{"compound": "HfNiIrGa", "space_group": "I-4m2", "method": "DFT (r2SCAN)", "Im ε_inter at ħω = 3 eV": 16, "Im ε_inter at ħω = 5 eV": 14}
{"compound": "Sc2TiIr5B2", "space_group": "P4/mbm", "method": "DFT (r2SCAN)", "average interband ε₂ between 800 and 2500 nm": 17}
{"compound": "La3Ag2Ga4", "space_group": "C2/m", "method": "PET-OMat-S (machine-learned potential)", "bulk modulus [GPa]": 59}
{"compound": "Pt2Pd4Mg2P", "space_group": "I4/mmm", "method": "DFT (r2SCAN)", "bare plasma frequency ωpl [eV]": 3.90, "vF,rms [×10⁵ m/s]": 4.88, "ρ0 × λ [×10⁻¹⁶ Ω m²]": 17.1, "smallest principal plasma frequency [eV]": 3.78, "maximum plasma frequency [eV]": 3.97, "product of bulk resistivity and mean free path (ρ0λ) along the optimal axis [×10⁻¹⁶ Ω m²]": 17.1}
{"compound": "FeMg2SbO6", "space_group": "R3", "method": "r²SCAN+U", "abs(m_spin) on Fe (SOC) [μ_B]": 3.98}
{"compound": "SnGeO3 (0001)", "space_group": "R-3", "system": "terminated by Sn over 3 O", "method": "r²SCAN+rVV10", "specific surface energy [J m-2]": 0.1}
{"compound": "BaGeSiS4", "space_group": "P21/m", "system": "Ba vacancy, in the growth that favours it most", "method": "r²SCAN+rVV10 with HSE06 band edges", "remark": "further charges may be stable", "formation energy in the +2 charge state with the Fermi level at the valence band maximum [eV]": -0.33, "formation energy in the 0 charge state with the Fermi level at the valence band maximum [eV]": 1.52, "formation energy in the -2 charge state with the Fermi level at the valence band maximum [eV]": 4.32}
{"compound": "Ti4SrO8", "space_group": "P-1", "method": "r²SCAN+U", "specific isochoric heat capacity cv at T = 298 K [kJ/(kg K)]": 0.601}
{"compound": "amorphous HfSiO (atomic ratio Hf:Si:O = 16.7:16.7:66.7)", "system": "S-on-O substitution, mean over sites", "method": "hybrid DFT (HSE06)", "remark": "this method failed its lab check; a learned potential made the glass", "(+/2+) charge transition level above the VBM [eV]": 2.50, "(+/2+) charge transition level below the CBM [eV]": 3.44, "(0/+) charge transition level above the VBM [eV]": 1.31, "(0/+) charge transition level below the CBM [eV]": 4.63, "(−/0) charge transition level above the VBM [eV]": 5.46, "(−/0) charge transition level below the CBM [eV]": 0.48}
{"compound": "InSc6P2S3", "space_group": "C2/m", "method": "DFT (r2SCAN)", "mean atomic volume [Å³ per atom]": 19}
{"compound": "Pnnm RuAs2(001) grown on P63/mmc LiO(0001)", "method": "r²SCAN+rVV10 with HSE06 band edges", "ΔEv (RuAs2 relative to LiO) [eV]": 0.57, "ΔEc (RuAs2 relative to LiO) [eV]": -2.79}
{"compound": "MgYCu2Ga2", "space_group": "P-3m1", "system": "on the lattice of MgYIr2Ga2", "method": "hybrid DFT (HSE06)", "computed E_gap [eV]": 0.0}